Simulation summary

Crystal; Symmetry; System; Functional; Remark; Result
MgGaBi; P3m1; (01-11) surface; r2SCAN+rVV10; perhaps lowered by a distortion; surface energy σ 0.4 J m-2
FeNbB4; No. 55; -; r²SCAN; -; "Bader volume averaged over Nb sites 11.4 Å3; Bader volume averaged over Fe sites 8.6 Å3; Bader volume averaged over B sites 7.5 Å3"
Si2CN4; No. 41; Cu_C center; r2SCAN with HSE06 band edges; -; "(−3/−2) defect level above the top of the valence band 4.10 eV; (−3/−2) defect level below the bottom of the conduction band 1.67 eV"
Pd6Sb2P; No. 189; -; r²SCAN; -; "plasma energy ħω_p 4.51 eV; √⟨v_F²⟩ 4.95 ×10⁵ m/s; resistivity–mean free path product (ρλ) 13.2 ×10⁻¹⁶ Ω m²; minimum unscreened plasma frequency 4.50 eV; maximum plasma energy ħω_p 4.51 eV; resistivity scaling figure of merit ρλ for the best axis 13.2 ×10⁻¹⁶ Ω m²"
VNb4N6; No. 182; -; r²SCAN; -; "calculated density 7.09 g cm⁻³; energy relative to competing phases 14 meV atom⁻¹; cohesive energy of the solid 6.64 eV per atom; electronic density of states at the Fermi level N(E_F) 0.21 per eV per atom"
Mg3InGa8; P3m1; -; r²SCAN; -; "R(450 nm) 88 %; R(550 nm) 87 %; R(633 nm) 85 %; R(650 nm) 85 %"
Rb5CuO2Te; P4/mmm; -; r2SCAN+rVV10; -; "per-axis rms displacement of Rb atoms from equilibrium at 298 K 0.166 Å; per-axis rms displacement of Cu atoms from equilibrium at 298 K 0.123 Å; per-axis rms displacement of O atoms from equilibrium at 298 K 0.139 Å; per-axis rms displacement of Te atoms from equilibrium at 298 K 0.148 Å"
Cd3MgO4; No. 215; Al_Mg center; r2SCAN with HSE06 band edges; Its formation energy is below zero at every Fermi level, so either the crystal takes up this defect in bulk, or a competing phase that would limit it isn't listed; "(0/+1) defect level above the top of the valence band 1.80 eV; (0/+1) defect level below the bottom of the conduction band 0.03 eV"
TiPaBr6; No. 12; -; r2SCAN+U+rVV10; -; "CB effective mass m_n* within the layers 3.1 m0; electron density-of-states effective mass 7.6 m0; effective density of states in the conduction band at room temperature 5.3e+20 cm⁻³; energy difference from the first conduction band to the next with the same spin 0.04 eV; energy distance to the bottom of the conduction band of opposite spin 0.52 eV; effective hole mass in the layer plane 46 m0"
Cu2ZnSi0.125Ge0.875S4; No. 31; statistically disordered mixed crystal; HSE; -; "calculated band gap with SOC 1.85 eV; calculated bowing parameter b of the energy gap 0.35 eV"
CaGa2Se4; Fddd; Ca vacancy, site 8b at 0.12 0.12 0.62; r2SCAN with HSE06 band edges; -; "ZPL position for electron capture by a center of charge -1 2.25 eV; E_rel (e⁻ capture at q = -1) 0.38 eV; mean phonon energy E_ph for capture of an electron by the -1 charge state 21 meV; lower bound on the electron–phonon coupling strength (Huang–Rhys S) for electron capture at defect charge -1 18.4; classical barrier height E_b for radiationless electron capture at defect charge -1 2.29 eV; emission maximum assuming radiative electron capture by a center of charge -1 1.87 eV"
InAsS3; Pnma; Ge on As's site; r2SCAN+rVV10 with HSE06 band edges; further charges may be stable; photoluminescence linewidth at room temperature for recombination of a conduction-band electron with the defect in charge state 0 0.41 eV
Cd4TeSe2S; No. 121; -; r2SCAN+rVV10; -; bulk modulus B 53 GPa
Na2N2H18B12; No. 164; valence-band holes; r2SCAN + spin-orbit coupling; The holes are so heavy that they may hop rather than move in bands, which the calculation assumes; "Seebeck coefficient α for a doping density of 1e+18/cm³ at 600 K 850 μV K⁻¹; Seebeck coefficient α for a doping density of 1e+19/cm³ at 600 K 651 μV K⁻¹; Seebeck coefficient α for a doping density of 1e+20/cm³ at 600 K 453 μV K⁻¹; Seebeck coefficient α for a doping density of 1e+21/cm³ at 600 K 253 μV K⁻¹"
Mo2V6Ti; No. 12; -; r²SCAN; -; "single-crystal elastic constant C55 55.3 GPa; single-crystal elastic constant C66 37.3 GPa; single-crystal elastic constant C15 24.4 GPa; single-crystal elastic constant C25 0.0 GPa; single-crystal elastic constant C35 -22.8 GPa"
Ga2InAg2; No. 194; -; r²SCAN; -; "plasma energy ħω_p 6.89 eV; √⟨v_F²⟩ 11.1 ×10⁵ m/s; resistivity–mean free path product (ρλ) 11.9 ×10⁻¹⁶ Ω m²; minimum unscreened plasma frequency 5.21 eV; maximum plasma energy ħω_p 7.59 eV; resistivity scaling figure of merit ρλ for the best axis 9.82 ×10⁻¹⁶ Ω m²"
Y4SrGeTe5; No. 12; -; HSE; -; magnetic moment per atom 0.0 μB/atom
LaSbTe3; No. 13; -; r2SCAN+rVV10; -; volume 32 Å^3/atom
SrS2; I4/mcm; -; r2SCAN + spin-orbit coupling; -; "relaxation-time-normalized electrical conductivity of the undoped crystal parallel to the a axis at 900 K 0.00053 ×10¹⁸ per Ω m s; σ_c/τ (undoped, 900 K) 8.7e-05 ×10¹⁸ per Ω m s"
TixZr1−xS3 (x = 0.733); No. 11; statistically disordered mixed crystal; r2SCAN+rVV10; -; volume 19 Å^3/atom
Ga4PdNi3La2; No. 115; -; r²SCAN; -; bulk resistivity times mean free path along the axis where the product is largest 29.0 ×10⁻¹⁶ Ω m²
CaAs2O6; No. 193; -; r²SCAN; without LO-TO splitting; highest Γ-point phonon frequency 785 cm^-1
La2OS2; P21/c; -; r²SCAN; -; "electric field gradient V_zz at O -0.72 ×10²¹ V/m²; EFG asymmetry parameter η at the O site 0.33; O NQCC (absolute value) 0.448 MHz; max. NQR freq. (O) 0.132 MHz"
Zn2Ag2Mg; No. 127; -; r²SCAN; -; "electric field gradient V_zz at Mg 1.24 ×10²¹ V/m²; EFG asymmetry parameter η at the Mg site 0.00; Mg NQCC (absolute value) 5.95 MHz; max. NQR freq. (Mg) 1.78 MHz; electric field gradient V_zz at Ag 4.56 ×10²¹ V/m²; EFG asymmetry parameter η at the Ag site 0.14"